DFT results

Crystal & Symmetry & Functional & Remark & Result \\
\hline
MgCr$_{2}$O$_{7}$ & C2 & DFT (r2SCAN) & - & net moment 0.00 μB/formula unit \\
InAlMoO$_{6}$ & Pbcn & r2SCANh & - & total magnetic moment per formula unit 0.00 μ_B \\
BaMg$_{2}$CoH$_{7}$ & P3m1 & r2SCAN+rVV10 & - & net moment 0.46 μB/formula unit \\
La$_{2}$Ge$_{3}$Te$_{5}$Se$_{5}$ & Pmn2$_{1}$ & r2SCAN+rVV10 & - & magnetic moment 0.00 μB/formula unit \\
AuNbSbTe4 & P3 & r2SCAN+rVV10 & - & total magnetic moment 0.00 μB/formula unit \\
GdRu2Si2 & I4/mmm & DFT (r2SCAN) & - & net magnetic moment 7.21 μB/formula unit \\
Ti$_{8}$C$_{5}$ & R$\bar{3}$m & DFT (PBEsol) & - & total magnetic moment per formula unit 0.00 μ_B \\
Y3Co7Si2 & R-3m & DFT (r2SCAN) & - & total spin moment 0.00 μB per formula unit \\
In$_{2}$Ti$_{2}$Al$_{3}$Sb$_{7}$ & R3m & DFT (r2SCAN) & another spin order may be lower & net moment per formula unit 2.28 μB \\
PbFe2(AsO4)2(OH)2 & Cc & r2SCAN+U & - & total spin moment 0.00 μB/formula unit \\
TiPt$_{6}$Ge$_{6}$ & P6/mmm & MS1 & another spin order may be lower & net moment 1.11 μB/formula unit \\
Ba$_{2}$YInTe$_{5}$ & Cmc2$_{1}$ & DFT (PBE) & - & total magnetic moment 0.00 μB per formula unit \\
B27 FeB & - & DFT (PBEsol) & - & total magnetic moment 1.12 μB/formula unit \\
Gd$_{4}$IrIn & F$\bar{4}$3m & PBE+U & - & net moment 29.5 μB/formula unit \\
Yb$_{2}$TaN$_{3}$ & C2/c & DFT (r2SCAN) & - & total magnetic moment per formula unit 0.00 μ_B \\
TlGeBr$_{2}$Cl & Cm & r2SCAN+rVV10 & - & total magnetic moment 0.00 μB per formula unit \\